With r²SCAN, we obtain for BaAu2(SO4)4 (C2/m) (at 600 K) an isochoric heat capacity of 2.15 MJ/(m³ K).
Calculations on Sr3Co(CN)3 (P6_3/m) (at 300 K) with r²SCAN yield an isochoric heat capacity of 1.74 MJ/(m³ K).
Calculations on AgSn4(PO4)6 (P-1) (at 300 K) with r²SCAN yield an isochoric heat capacity of 2.06 MJ/(m³ K).